First-principles data

| crystal | space group | theory | net magnetic moment [μB per formula unit] |
|---|---|---|---|
| Cs3Au2Cl | Cmcm | r²SCAN+rVV10 | 0.00 |